Calculated properties

| formula | space group | theory | volume [Å³/atom] |
|---|---|---|---|
| I12 Ru1 Y7 | R-3 | r2SCAN+rVV10 | 37 |